Crystal & Space group & Method & Result \\
\hline
Sr$_{2}$RhH$_{5}$ & I4mm & DFT-HSE06 & unit-cell volume (Z = 2) 220.3 Å³; volume per atom 13.77 Å³ \\
Mo2VReS8 & Imm2 & rVV10 & cell volume 436.1 Å³; number of formula units Z 2; volume per atom 18.17 Å³ \\